Computed values

compound; symmetry; case; functional; remark; surface energy σ [J m⁻²]
SnCu4S4; Pnma, #62; (110) surface plane; r²SCAN; -; 0.31
BiGd2O2; I4/mmm, #139; (103) surface plane, O termination above Gd2Bi; r²SCAN; -; 0.82
NaCuSO4F; C2/c, #15; (100) surface plane, O termination above O and NaCuSF; r²SCAN; -; 0.19
Ti2Sc4C5; C2/m, #12; (001) surface plane; r²SCAN; -; 1.51
Al2Pt7Ca3; R-3m, #166; (10-11) surface plane, a half layer of Ca termination above Pt; r²SCAN; -; 1.42
CoCu5Al; I4mm; (100) surface, 6.5 Å film; PBEsol; -; 1.82
AlZn7Ca2; P-4m2, #115; (112) surface plane; PBEsol; -; 0.94
Mo2VO6; P42/mnm, #136; (110) surface plane, O termination above 2 O; r²SCAN; -; 0.92
CuLiSi2B12; R3m, #160; (02-21) surface plane; r²SCAN; may be polar; 2.02
AgB3O5; Pna21, #33; (010) surface plane, BO termination above O; r²SCAN; -; 1.38
ordered KTe0.5S1.5; P-3, #147; (10-12) surface plane; r2SCAN+rVV10; perhaps lowered by a distortion; 0.26
NbZr3C2N2; R-3m, #166; (11-20) surface plane, 6.4 Å thick; BEEF-vdW; doubtful: it includes the strain energy of another functional's geometry; 2.93
Sc8O7N; Pmmm, #47; (010) surface plane; r²SCAN; -; 1.20
Heusler InAg2La; -; (211) surface plane; r²SCAN; -; 0.99
β-LiVO5P; -; (001) surface plane, a half layer of O termination above V, O, P, Li2O4, P, O, V and 4 O; r2SCAN+U; -; 0.69
SnFeRe2; F-43m, #216; (100) surface plane; r²SCAN; -; 1.26